Compound, Space group, Method, Result
Sc2MoGe2, P4/mbm, r2SCAN meta-GGA, electric field gradient (EFG) Vzz at scandium nuclei -1.16 ×10²¹ V/m²; η of the EFG at Sc 0.11; Sc quadrupolar coupling constant CQ (absolute value) 6.17 MHz; position of the highest-frequency peak in the scandium NQR spectrum 1.32 MHz; electric field gradient (EFG) Vzz at molybdenum nuclei 10.3 ×10²¹ V/m²; η of the EFG at Mo 0.00
Ti2Sb, I4/mmm, r2SCAN meta-GGA, electric field gradient (EFG) Vzz at antimony nuclei -1.67 ×10²¹ V/m²; η of the EFG at Sb 0.30; Sb quadrupolar coupling constant CQ (absolute value) 21.9 MHz; position of the highest-frequency peak in the antimony NQR spectrum 6.45 MHz
monoclinic Na(NH₃)₂Br, C2/c, r2SCAN+rVV10, electric field gradient (EFG) Vzz at sodium nuclei 0.88 ×10²¹ V/m²; η of the EFG at Na 0.49; Na quadrupolar coupling constant CQ (absolute value) 2.22 MHz; position of the highest-frequency peak in the sodium NQR spectrum 1.15 MHz; electric field gradient (EFG) Vzz at nitrogen nuclei -7.57 ×10²¹ V/m²; η of the EFG at N 0.05
orthorhombic GdPt, Pnma, r2SCAN meta-GGA, electric field gradient (EFG) Vzz at gadolinium nuclei 7.60 ×10²¹ V/m²; η of the EFG at Gd 0.81; Gd quadrupolar coupling constant CQ (absolute value) 233 MHz; position of the highest-frequency peak in the gadolinium NQR spectrum 129 MHz
monoclinic Sc₄FeZn, C2/c, r2SCAN meta-GGA, electric field gradient (EFG) Vzz at iron nuclei -4.24 ×10²¹ V/m²; η of the EFG at Fe 0.06; electric field gradient (EFG) Vzz at zinc nuclei -2.31 ×10²¹ V/m²; η of the EFG at Zn 0.21; Zn quadrupolar coupling constant CQ (absolute value) 6.82 MHz; position of the highest-frequency peak in the zinc NQR spectrum 2.03 MHz
monoclinic Co₂Ni₅Pt₂, C2/m, r2SCAN meta-GGA, electric field gradient (EFG) Vzz at cobalt nuclei -4.95 ×10²¹ V/m²; Co quadrupolar coupling constant CQ (absolute value) 50.3 MHz; position of the highest-frequency peak in the cobalt NQR spectrum 10.6 MHz
LiOsO2F2, P21/c, r2SCAN meta-GGA, electric field gradient (EFG) Vzz at lithium nuclei 0.057 ×10²¹ V/m²; Li quadrupolar coupling constant CQ (absolute value) 0.055 MHz; position of the highest-frequency peak in the lithium NQR spectrum 0.028 MHz
orthorhombic ScAmSe₃, Cmcm, r2SCAN meta-GGA, electric field gradient (EFG) Vzz at scandium nuclei -1.48 ×10²¹ V/m²; η of the EFG at Sc 0.31; Sc quadrupolar coupling constant CQ (absolute value) 7.89 MHz; position of the highest-frequency peak in the scandium NQR spectrum 1.67 MHz
hexagonal Sc₅Ag₃, P6₃/mcm, r2SCAN meta-GGA, electric field gradient (EFG) Vzz at silver nuclei 4.26 ×10²¹ V/m²; η of the EFG at Ag 0.27
tetragonal ScCrRu₂C, P4/mmm, r2SCAN meta-GGA, electric field gradient (EFG) Vzz at scandium nuclei -1.49 ×10²¹ V/m²; η of the EFG at Sc 0.00; Sc quadrupolar coupling constant CQ (absolute value) 7.92 MHz; position of the highest-frequency peak in the scandium NQR spectrum 1.70 MHz; electric field gradient (EFG) Vzz at chromium nuclei -8.61 ×10²¹ V/m²; η of the EFG at Cr 0.00
MnPd8Zn2, Immm, r2SCAN meta-GGA, electric field gradient (EFG) Vzz at manganese nuclei 0.90 ×10²¹ V/m²; η of the EFG at Mn 0.21; Mn quadrupolar coupling constant CQ (absolute value) 7.18 MHz; position of the highest-frequency peak in the manganese NQR spectrum 2.13 MHz; electric field gradient (EFG) Vzz at zinc nuclei -0.87 ×10²¹ V/m²; η of the EFG at Zn 0.90
monoclinic K₂TiI₂Br₄, C2/m, r2SCAN+rVV10, electric field gradient (EFG) Vzz at potassium nuclei 0.22 ×10²¹ V/m²; η of the EFG at K 0.39; K quadrupolar coupling constant CQ (absolute value) 0.325 MHz; position of the highest-frequency peak in the potassium NQR spectrum 0.167 MHz; electric field gradient (EFG) Vzz at titanium nuclei 2.07 ×10²¹ V/m²; η of the EFG at Ti 0.05
monoclinic Sn₃GeO₅, P2₁, r2SCAN meta-GGA, electric field gradient (EFG) Vzz at germanium nuclei 3.31 ×10²¹ V/m²; η of the EFG at Ge 0.67; Ge quadrupolar coupling constant CQ (absolute value) 15.7 MHz; position of the highest-frequency peak in the germanium NQR spectrum 2.52 MHz
monoclinic Nb₂V₃W₂, C2/m, r2SCAN meta-GGA, electric field gradient (EFG) Vzz at niobium nuclei -6.72 ×10²¹ V/m²; η of the EFG at Nb 0.13; Nb quadrupolar coupling constant CQ (absolute value) 52.0 MHz; position of the highest-frequency peak in the niobium NQR spectrum 8.65 MHz; electric field gradient (EFG) Vzz at tungsten nuclei -8.12 ×10²¹ V/m²; η of the EFG at W 0.46
Ta4WGeB2, I4/mcm, r2SCAN meta-GGA, electric field gradient (EFG) Vzz at germanium nuclei 7.86 ×10²¹ V/m²; η of the EFG at Ge 0.00; Ge quadrupolar coupling constant CQ (absolute value) 37.3 MHz; position of the highest-frequency peak in the germanium NQR spectrum 6.21 MHz; electric field gradient (EFG) Vzz at boron nuclei 0.71 ×10²¹ V/m²; η of the EFG at B 0.06
monoclinic KLiZrSe₃, P2₁/m, r2SCAN+rVV10, electric field gradient (EFG) Vzz at potassium nuclei -0.83 ×10²¹ V/m²; η of the EFG at K 0.24; K quadrupolar coupling constant CQ (absolute value) 1.21 MHz; position of the highest-frequency peak in the potassium NQR spectrum 0.612 MHz; electric field gradient (EFG) Vzz at lithium nuclei 0.028 ×10²¹ V/m²; η of the EFG at Li 0.02
tetragonal LaCo₂Al₂B, P4/mmm, r2SCAN meta-GGA, electric field gradient (EFG) Vzz at lanthanum nuclei -8.58 ×10²¹ V/m²; η of the EFG at La 0.00; La quadrupolar coupling constant CQ (absolute value) 42.7 MHz; position of the highest-frequency peak in the lanthanum NQR spectrum 9.16 MHz; electric field gradient (EFG) Vzz at cobalt nuclei -3.05 ×10²¹ V/m²; η of the EFG at Co 0.37
CaMn3Al9, C2/m, r2SCAN meta-GGA, electric field gradient (EFG) Vzz at calcium nuclei 1.16 ×10²¹ V/m²; η of the EFG at Ca 0.43; Ca quadrupolar coupling constant CQ (absolute value) 1.15 MHz; position of the highest-frequency peak in the calcium NQR spectrum 0.241 MHz
monoclinic La₆CoIrSn₂, C2/m, r2SCAN meta-GGA, electric field gradient (EFG) Vzz at cobalt nuclei -12.8 ×10²¹ V/m²; η of the EFG at Co 0.03; Co quadrupolar coupling constant CQ (absolute value) 130 MHz; position of the highest-frequency peak in the cobalt NQR spectrum 28.0 MHz; electric field gradient (EFG) Vzz at tin nuclei 3.51 ×10²¹ V/m²; η of the EFG at Sn 0.11
triclinic LaNp₄O₁₂, P-1, r2SCAN+U, electric field gradient (EFG) Vzz at lanthanum nuclei 9.44 ×10²¹ V/m²; η of the EFG at La 0.63; La quadrupolar coupling constant CQ (absolute value) 47.0 MHz; position of the highest-frequency peak in the lanthanum NQR spectrum 9.65 MHz
orthorhombic Cs₂MnPo₂, Ibam, r2SCAN+rVV10, electric field gradient (EFG) Vzz at cesium nuclei -2.85 ×10²¹ V/m²; η of the EFG at Cs 0.42; Cs quadrupolar coupling constant CQ (absolute value) 0.237 MHz; position of the highest-frequency peak in the cesium NQR spectrum 0.050 MHz; electric field gradient (EFG) Vzz at manganese nuclei -0.94 ×10²¹ V/m²; η of the EFG at Mn 0.91
tetragonal SrY₂In₂, P4/mbm, r2SCAN meta-GGA, electric field gradient (EFG) Vzz at strontium nuclei 5.94 ×10²¹ V/m²; η of the EFG at Sr 0.00; Sr quadrupolar coupling constant CQ (absolute value) 43.8 MHz; position of the highest-frequency peak in the strontium NQR spectrum 7.31 MHz; electric field gradient (EFG) Vzz at yttrium nuclei -4.75 ×10²¹ V/m²; η of the EFG at Y 1
orthorhombic RbMnAuS₂, Cmme, r2SCAN+rVV10, electric field gradient (EFG) Vzz at rubidium nuclei -1.33 ×10²¹ V/m²; η of the EFG at Rb 0.20; Rb quadrupolar coupling constant CQ (absolute value) 4.30 MHz; position of the highest-frequency peak in the rubidium NQR spectrum 2.16 MHz; electric field gradient (EFG) Vzz at manganese nuclei 3.78 ×10²¹ V/m²
trigonal TlSrPuBr₆, P-31c, r2SCAN+U, electric field gradient (EFG) Vzz at bromine nuclei -8.80 ×10²¹ V/m²; η of the EFG at Br 0.77; Br quadrupolar coupling constant CQ (absolute value) 65.7 MHz; position of the highest-frequency peak in the bromine NQR spectrum 35.9 MHz
trigonal Fr₃Ce(PO₄)₂, P-3m1, r2SCAN+U, electric field gradient (EFG) Vzz at phosphorus nuclei -1.89 ×10²¹ V/m²; η of the EFG at P 0.00
tetragonal Y₂TiMnSi₂, P-4m2, r2SCAN meta-GGA, electric field gradient (EFG) Vzz at manganese nuclei 2.18 ×10²¹ V/m²; η of the EFG at Mn 0.00; Mn quadrupolar coupling constant CQ (absolute value) 17.4 MHz; position of the highest-frequency peak in the manganese NQR spectrum 5.21 MHz; electric field gradient (EFG) Vzz at silicon nuclei -1.68 ×10²¹ V/m²; η of the EFG at Si 0.17
hexagonal CrNiGe, P-62m, r2SCAN meta-GGA, electric field gradient (EFG) Vzz at chromium nuclei -0.66 ×10²¹ V/m²; η of the EFG at Cr 0.15; Cr quadrupolar coupling constant CQ (absolute value) 2.38 MHz; position of the highest-frequency peak in the chromium NQR spectrum 1.19 MHz; electric field gradient (EFG) Vzz at nickel nuclei -1.40 ×10²¹ V/m²; η of the EFG at Ni 0.92
hexagonal Y₃Ni₂IrIn₃, P-62m, r2SCAN meta-GGA, electric field gradient (EFG) Vzz at yttrium nuclei -1.62 ×10²¹ V/m²; η of the EFG at Y 0.23; electric field gradient (EFG) Vzz at nickel nuclei 5.47 ×10²¹ V/m²; η of the EFG at Ni 0.00; Ni quadrupolar coupling constant CQ (absolute value) 21.4 MHz; position of the highest-frequency peak in the nickel NQR spectrum 10.7 MHz
YSc3Mg2, P4/mmm, r2SCAN meta-GGA, electric field gradient (EFG) Vzz at yttrium nuclei -2.11 ×10²¹ V/m²; η of the EFG at Y 0.73; electric field gradient (EFG) Vzz at magnesium nuclei -0.07 ×10²¹ V/m²; η of the EFG at Mg 0.38; Mg quadrupolar coupling constant CQ (absolute value) 0.349 MHz; position of the highest-frequency peak in the magnesium NQR spectrum 0.102 MHz
orthorhombic CsNpTaO₆, Imma, r2SCAN+U, electric field gradient (EFG) Vzz at cesium nuclei -0.80 ×10²¹ V/m²; η of the EFG at Cs 0.49; Cs quadrupolar coupling constant CQ (absolute value) 0.066 MHz; position of the highest-frequency peak in the cesium NQR spectrum 0.014 MHz; electric field gradient (EFG) Vzz at tantalum nuclei -20.9 ×10²¹ V/m²; η of the EFG at Ta 0.07
tetragonal K₂BeSnSe₄, I-4, r2SCAN+rVV10, electric field gradient (EFG) Vzz at beryllium nuclei 0.31 ×10²¹ V/m²; η of the EFG at Be 0.00; Be quadrupolar coupling constant CQ (absolute value) 0.395 MHz; position of the highest-frequency peak in the beryllium NQR spectrum 0.198 MHz; electric field gradient (EFG) Vzz at tin nuclei 6.04 ×10²¹ V/m²; η of the EFG at Sn 0.00
orthorhombic NiPtCuGa, Pmmm, r2SCAN meta-GGA, electric field gradient (EFG) Vzz at nickel nuclei -3.60 ×10²¹ V/m²; η of the EFG at Ni 0.26; Ni quadrupolar coupling constant CQ (absolute value) 14.1 MHz; position of the highest-frequency peak in the nickel NQR spectrum 7.12 MHz; electric field gradient (EFG) Vzz at copper nuclei -3.61 ×10²¹ V/m²; η of the EFG at Cu 0.56